DFT (r2SCAN) gives CaSO3 (space group P21/c) a mean Bader charge (Ca) of 1.66 e, a mean Bader charge (S) of 2.61 e and a mean Bader charge (O) of -1.42 e. DFT (r2SCAN) gives Dy-124 (Cu$_{4}$DyBa$_{2}$O$_{8}$) a mean Bader charge (Ba) of 1.57 e, a mean Bader charge (Dy) of 2.20 e, a mean Bader charge (Cu) of 1.11 e and a mean Bader charge (O) of -1.22 e. DFT (r2SCAN) gives AgCu$_{9}$ (space group Cmmm, #65) a mean Bader charge (Cu) of 0.02 e and a mean Bader charge (Ag) of -0.19 e. DFT (r2SCAN) gives the radium indium niobium oxide Ra2InNbO6 (space group Fm-3m) a mean Bader charge (Ra) of 1.63 e, a mean Bader charge (In) of 1.96 e, a mean Bader charge (Nb) of 2.83 e and a mean Bader charge (O) of -1.34 e. DFT (r2SCAN) predicts that Tm2Si2O7 (space group P-1) has a mean Bader charge (Tm) of 2.29 e, a mean Bader charge (Si) of 3.32 e and a mean Bader charge (O) of -1.60 e. DFT (r2SCAN) gives AlCuSc$_{2}$ (space group Amm2, #38) a mean Bader charge (Sc) of 1.40 e, a mean Bader charge (Cu) of -1.83 e and a mean Bader charge (Al) of -0.97 e. DFT (r2SCAN) predicts that Ru$_{4}$Nb$_{3}$Hf (space group Pmmm, #47) has a mean Bader charge (Hf) of 1.58 e, a mean Bader charge (Nb) of 1.12 e and a mean Bader charge (Ru) of -1.24 e. r2SCAN+rVV10 predicts that C$_{16}$H$_{8}$Cl$_{2}$Cu$_{2}$N$_{4}$O$_{2}$ (space group P$\bar{1}$, #2) has a mean Bader charge (Cu) of 0.73 e, a mean Bader charge (C) of 0.40 e, a mean Bader charge (O) of -1.17 e, a mean Bader charge (N) of -1.31 e, a mean Bader charge (H) of 0.13 e and a mean Bader charge (Cl) of -0.65 e. DFT (r2SCAN) predicts that YMnZn11 (space group C2/m) has a mean Bader charge (Y) of 1.63 e, a mean Bader charge (Mn) of 0.28 e and a mean Bader charge (Zn) of -0.17 e. DFT (r2SCAN) gives Zn$_{4}$LaSi$_{3}$ (space group P4/mmm, #123) a mean Bader charge (La) of 1.51 e, a mean Bader charge (Zn) of 0.11 e and a mean Bader charge (Si) of -0.65 e. DFT (r2SCAN) gives cubic double perovskite MgSr$_{2}$TeO$_{6}$ (space group Fm$\bar{3}$m, #225) a mean Bader charge (Sr) of 1.64 e, a mean Bader charge (Mg) of 1.77 e, a mean Bader charge (Te) of 3.48 e and a mean Bader charge (O) of -1.42 e. DFT (r2SCAN) gives Fe$_{6}$ZrGe$_{6}$ (space group Immm, #71) a mean Bader charge (Zr) of 1.52 e, a mean Bader charge (Fe) of 0.15 e and a mean Bader charge (Ge) of -0.41 e. DFT (r2SCAN) predicts that TaRh$_{2}$Si (space group Cmcm, #63) has a mean Bader charge (Rh) of -0.98 e, a mean Bader charge (Ta) of 1.52 e and a mean Bader charge (Si) of 0.45 e. DFT (r2SCAN) gives ZnRhF6 (space group P-31c) a mean Bader charge (Zn) of 1.58 e, a mean Bader charge (Rh) of 2.05 e and a mean Bader charge (F) of -0.60 e. DFT (r2SCAN) predicts that AuTaTi (space group P4/nmm, #129) has a mean Bader charge (Ti) of 1.26 e, a mean Bader charge (Ta) of -0.28 e and a mean Bader charge (Au) of -0.98 e. DFT (r2SCAN) gives Zn$_{2}$CoZr (space group Pmmn, #59) a mean Bader charge (Zr) of 1.50 e, a mean Bader charge (Co) of -0.95 e and a mean Bader charge (Zn) of -0.28 e. DFT (r2SCAN) gives TiLu$_{2}$O$_{5}$ (space group Pnma, #62) a mean Bader charge (Lu) of 2.22 e, a mean Bader charge (Ti) of 2.35 e and a mean Bader charge (O) of -1.36 e. r2SCAN+rVV10 gives C$_{12}$H$_{11}$NO$_{3}$S$_{2}$ (space group P2$_{1}$, #4) a mean Bader charge (C) of 0.23 e, a mean Bader charge (H) of 0.06 e, a mean Bader charge (O) of -1.05 e, a mean Bader charge (N) of -0.74 e and a mean Bader charge (S) of 0.19 e. DFT (r2SCAN) gives MnCr$_{2}$C (space group Cmcm, #63) a mean Bader charge (Cr) of 0.54 e, a mean Bader charge (Mn) of 0.47 e and a mean Bader charge (C) of -1.56 e. DFT (r2SCAN) predicts that Sn$_{3}$InTi$_{12}$ (space group Pmmm, #47) has a mean Bader charge (Ti) of 0.59 e, a mean Bader charge (In) of -1.67 e and a mean Bader charge (Sn) of -1.81 e. DFT (r2SCAN) gives Sn$_{2}$In$_{6}$Au (space group P$\bar{6}$2m, #189) a mean Bader charge (Au) of -1.08 e, a mean Bader charge (In) of 0.28 e and a mean Bader charge (Sn) of -0.30 e. r2SCAN+rVV10 gives strontium selenide (SrSe) (space group R3m, #160) a mean Bader charge (Sr) of 1.50 e and a mean Bader charge (Se) of -1.50 e. r2SCAN+rVV10 predicts that C$_{17}$H$_{19}$ClN$_{2}$Ti (space group P$\bar{1}$, #2) has a mean Bader charge (N) of -1.35 e, a mean Bader charge (H) of 0.04 e, a mean Bader charge (Ti) of 1.95 e, a mean Bader charge (C) of 0.03 e and a mean Bader charge (Cl) of -0.66 e. DFT (r2SCAN) predicts that Ba3CaSn3 (space group Cmcm) has a mean Bader charge (Ba) of 1.17 e, a mean Bader charge (Ca) of 1.28 e and a mean Bader charge (Sn) of -1.60 e.